When FeCoAs (P-62m, no. 189) is calculated with r²SCAN, the total spin moment is 0.00 μB per formula unit.